Computed values

formula; space group; experiment; method; result
Co4Ni5; I4/mmm; -; DFT (r2SCAN); "E_above_hull 23 meV per atom; atomisation energy per atom 4.68 eV atom⁻¹; electronic DOS g(EF) 0.93 per eV per atom; bare electronic specific heat coefficient γ 19.80 mJ/(mol K²); density 9.22 g cm⁻³"
TbNi2B2; C2/c; -; DFT (r2SCAN); "E_above_hull 0.0 meV per atom; electronic DOS g(EF) 0.44 per eV per atom; bare electronic specific heat coefficient γ 5.15 mJ/(mol K²); density 8.22 g cm⁻³"
Rh4Ir4Pt; I4/mmm; -; DFT (r2SCAN); "E_above_hull 31 meV per atom; atomisation energy per atom 6.22 eV atom⁻¹; electronic DOS g(EF) 1.15 per eV per atom; bare electronic specific heat coefficient γ 24.39 mJ/(mol K²); density 18.01 g cm⁻³; E_form (SOC) -0.017 eV atom⁻¹"
Pd6Cu5Sb; Cmmm; -; DFT (r2SCAN); "E_above_hull 0.0 meV per atom; atomisation energy per atom 4.11 eV atom⁻¹; electronic DOS g(EF) 0.30 per eV per atom; bare electronic specific heat coefficient γ 8.4 mJ/(mol K²); density 10.7 g cm⁻³; E_form (SOC) -0.221 eV atom⁻¹"
Ti4GaAsN2; P-6m2; -; DFT (r2SCAN); "E_above_hull 69 meV per atom; atomisation energy per atom 5.61 eV atom⁻¹; electronic DOS g(EF) 0.44 per eV per atom; bare electronic specific heat coefficient γ 8.32 mJ/(mol K²); density 5.85 g cm⁻³"
La2NiPN; P21/m; -; DFT (r2SCAN); "E_above_hull 45 meV per atom; atomisation energy per atom 5.47 eV atom⁻¹; electronic DOS g(EF) 0.26 per eV per atom; bare electronic specific heat coefficient γ 3.05 mJ/(mol K²); density 6.49 g cm⁻³"
TiRh6Ir; Fm-3m; -; DFT (r2SCAN); "E_above_hull 0.0 meV per atom; atomisation energy per atom 5.93 eV atom⁻¹; electronic DOS g(EF) 0.73 per eV per atom; bare electronic specific heat coefficient γ 13.76 mJ/(mol K²); density 12.84 g cm⁻³; E_form (SOC) -0.377 eV atom⁻¹"
Mn4Al3; C2/m; -; DFT (r2SCAN); "E_above_hull 112 meV per atom; atomisation energy per atom 3.56 eV atom⁻¹; electronic DOS g(EF) 0.75 per eV per atom; bare electronic specific heat coefficient γ 12.39 mJ/(mol K²); density 4.94 g cm⁻³"
CaPb; P4/mmm; formation enthalpy -28.6 kcal/mol, or -0.62 eV/atom (298 K); DFT (r2SCAN); "E_above_hull 0.0 meV per atom; atomisation energy per atom 3.11 eV atom⁻¹; electronic DOS g(EF) 0.33 per eV per atom; bare electronic specific heat coefficient γ 1.54 mJ/(mol K²); density 6.98 g cm⁻³; E_form (SOC) -0.683 eV atom⁻¹"
Mn2NiAl; I-4m2; -; DFT (r2SCAN); "E_above_hull 31 meV per atom; atomisation energy per atom 3.99 eV atom⁻¹; electronic DOS g(EF) 0.35 per eV per atom; bare electronic specific heat coefficient γ 3.28 mJ/(mol K²); density 6.42 g cm⁻³"
Sc6Ga5Al; Immm; -; DFT (r2SCAN); "E_above_hull 58 meV per atom; atomisation energy per atom 4.10 eV atom⁻¹; electronic DOS g(EF) 0.40 per eV per atom; bare electronic specific heat coefficient γ 11.3 mJ/(mol K²); density 4.77 g cm⁻³"
Ca2RhCuGa; Imm2; -; DFT (r2SCAN); "E_above_hull 7 meV per atom; atomisation energy per atom 3.76 eV atom⁻¹; electronic DOS g(EF) 0.46 per eV per atom; bare electronic specific heat coefficient γ 5.45 mJ/(mol K²); density 5.12 g cm⁻³"
Cu3V4O12; Im-3; -; r2SCAN+U; "E_above_hull 67 meV per atom; electronic DOS g(EF) 0.21 per eV per atom; bare electronic specific heat coefficient γ 9.3 mJ/(mol K²); density 5.24 g cm⁻³"
Pt2RhSi; C2/m; -; DFT (r2SCAN); "E_above_hull 93 meV per atom; atomisation energy per atom 5.92 eV atom⁻¹; electronic DOS g(EF) 0.74 per eV per atom; bare electronic specific heat coefficient γ 6.96 mJ/(mol K²); density 15.13 g cm⁻³; E_form (SOC) -0.536 eV atom⁻¹"
Sc2CuAg; P4/mmm; -; DFT (r2SCAN); "E_above_hull 1 meV per atom; atomisation energy per atom 3.97 eV atom⁻¹; electronic DOS g(EF) 0.65 per eV per atom; bare electronic specific heat coefficient γ 6.16 mJ/(mol K²); density 5.89 g cm⁻³"
La2Pt2Sn; P4/mbm; -; DFT (r2SCAN); "E_above_hull 15 meV per atom; atomisation energy per atom 5.69 eV atom⁻¹; electronic DOS g(EF) 0.45 per eV per atom; bare electronic specific heat coefficient γ 5.35 mJ/(mol K²); density 10.55 g cm⁻³; E_form (SOC) -1.154 eV atom⁻¹"